Simulation summary

formula & space group & method & electron effective mass m* [m_e] \\
\hline
HgGaBr$_4$ & P$\bar{1}$, triclinic & rev-vdW-DF2 & 0.99 \\